First-principles data

[r2SCAN+rVV10] amorphous Ge32Si29Te39 (remark: a learned potential made the glass): vibrational entropy at 300 K = 4.46 k_B per atom, zero-point energy = 33.1 meV/atom
[r2SCAN+rVV10] amorphous B51Al29Si20 oxide (remark: a learned potential made the glass): vibrational entropy at 300 K = 1.64 k_B per atom, zero-point energy = 113 meV/atom
[r2SCAN+rVV10] amorphous Hf64Al36 oxynitride with 47% N (remark: a learned potential made the glass): vibrational entropy at 300 K = 2.20 k_B per atom, zero-point energy = 75.3 meV/atom
[r2SCAN+rVV10] non-crystalline 26.1Al2O3·39.2SiO2·30.1MgO·4.6P2O5 (remark: a learned potential made the glass): vibrational entropy at 300 K = 1.71 k_B per atom, zero-point energy = 94.1 meV/atom
[r2SCAN+rVV10] non-crystalline 83In2O3·5.7Ga2O3·11.3SiO2 (remark: a learned potential made the glass): vibrational entropy at 300 K = 2.63 k_B per atom, zero-point energy = 63.2 meV/atom
[r2SCAN+rVV10] non-crystalline 43.2Ta2O5·26.3Al2O3·30.5ZrO2 (remark: a learned potential made the glass): vibrational entropy at 300 K = 2.19 k_B per atom, zero-point energy = 76.4 meV/atom
[r2SCAN+rVV10] non-crystalline 70HfO2·30SrO (remark: a learned potential made the glass): vibrational entropy at 300 K = 2.72 k_B per atom, zero-point energy = 61.9 meV/atom
[r2SCAN+rVV10] non-crystalline 80SiO2·20MgO (remark: a learned potential made the glass): vibrational entropy at 300 K = 1.73 k_B per atom, zero-point energy = 100 meV/atom
[r2SCAN+rVV10] amorphous Sn64In17Si10W9 oxide (remark: a learned potential made the glass): vibrational entropy at 300 K = 2.37 k_B per atom, zero-point energy = 71.9 meV/atom
[r2SCAN+rVV10] non-crystalline LaO1.072N0.285 (remark: a learned potential made the glass): vibrational entropy at 300 K = 3.40 k_B per atom, zero-point energy = 45.3 meV/atom
[r2SCAN+rVV10] non-crystalline 73.4ZrO2·26.6La2O3 (remark: a learned potential made the glass): vibrational entropy at 300 K = 2.65 k_B per atom, zero-point energy = 60.0 meV/atom
[r2SCAN+rVV10] non-crystalline 46.2ZnO·18.3In2O3·35.5ZrO2 (remark: a learned potential made the glass): vibrational entropy at 300 K = 2.65 k_B per atom, zero-point energy = 61.1 meV/atom
[r2SCAN+rVV10] amorphous Ge21Sn12Se67 (remark: a learned potential made the glass): vibrational entropy at 300 K = 4.94 k_B per atom, zero-point energy = 26.9 meV/atom
[r2SCAN+rVV10] non-crystalline Ge14Te73Se13 (remark: a learned potential made the glass): vibrational entropy at 300 K = 5.85 k_B per atom, zero-point energy = 19.4 meV/atom
[r2SCAN+rVV10] non-crystalline 53.8Ga2O3·46.2GeO2 (remark: a learned potential made the glass): vibrational entropy at 300 K = 2.25 k_B per atom, zero-point energy = 74.1 meV/atom
[r2SCAN+rVV10] non-crystalline Ge32Sb33Te35 (remark: a learned potential made the glass): vibrational entropy at 300 K = 5.52 k_B per atom, zero-point energy = 20.8 meV/atom
[r2SCAN+rVV10] non-crystalline Ge22Te25Se53 (remark: a learned potential made the glass): vibrational entropy at 300 K = 5.20 k_B per atom, zero-point energy = 25.3 meV/atom
[r2SCAN+rVV10] non-crystalline Si43Se57 (remark: a learned potential made the glass): vibrational entropy at 300 K = 3.88 k_B per atom, zero-point energy = 42.4 meV/atom
[r2SCAN+rVV10] non-crystalline 43.7Al2O3·41.3CaO·15.1P2O5 (remark: a learned potential made the glass): vibrational entropy at 300 K = 1.88 k_B per atom, zero-point energy = 88.8 meV/atom
[r2SCAN+rVV10] amorphous In92Sn8 oxide (remark: a learned potential made the glass): vibrational entropy at 300 K = 2.67 k_B per atom, zero-point energy = 60.4 meV/atom
[r2SCAN+rVV10] non-crystalline 88.7Nb2O5·11.3SiO2 (remark: a learned potential made the glass): vibrational entropy at 300 K = 2.33 k_B per atom, zero-point energy = 73.0 meV/atom
[r2SCAN+rVV10] amorphous Sb20As13Se56S11 (remark: a learned potential made the glass): vibrational entropy at 300 K = 5.10 k_B per atom, zero-point energy = 25.3 meV/atom
[r2SCAN+rVV10] non-crystalline Ge21Sb10Te9Se60 (remark: a learned potential made the glass): vibrational entropy at 300 K = 5.06 k_B per atom, zero-point energy = 25.9 meV/atom
[DFT (r2SCAN)] non-crystalline Ni52W36N12 (remark: a learned potential made the glass): vibrational entropy at 300 K = 3.68 k_B per atom, zero-point energy = 40.0 meV/atom
[DFT (r2SCAN)] a-Fe39Co21Y15B25 (remark: a learned potential made the glass): vibrational entropy at 300 K = 3.18 k_B per atom, zero-point energy = 48.9 meV/atom
[r2SCAN+rVV10] non-crystalline In20Te80 (remark: a learned potential made the glass): vibrational entropy at 300 K = 6.06 k_B per atom, zero-point energy = 17.1 meV/atom
[r2SCAN+rVV10] amorphous Ca40Al38Si22 oxide (remark: a learned potential made the glass): vibrational entropy at 300 K = 2.01 k_B per atom, zero-point energy = 83.2 meV/atom
[r2SCAN+rVV10] amorphous Si77B23 oxynitride with 23% N (remark: a learned potential made the glass): vibrational entropy at 300 K = 1.50 k_B per atom, zero-point energy = 112 meV/atom
[r2SCAN+rVV10] non-crystalline Si21C45N26H8 (2.887 g/cm3) (remark: a learned potential made the glass; the alloy has partly unmixed): vibrational entropy at 300 K = 0.865 k_B per atom, zero-point energy = 152 meV/atom
[r2SCAN+rVV10] amorphous Hf78La14Si8 oxide (remark: a learned potential made the glass): vibrational entropy at 300 K = 2.49 k_B per atom, zero-point energy = 68.2 meV/atom
[r2SCAN+rVV10] amorphous Si69La25Zr6 oxide (remark: a learned potential made the glass): vibrational entropy at 300 K = 2.07 k_B per atom, zero-point energy = 90.3 meV/atom
[r2SCAN+rVV10] non-crystalline Si40N40O20 (remark: a learned potential made the glass): vibrational entropy at 300 K = 1.30 k_B per atom, zero-point energy = 110 meV/atom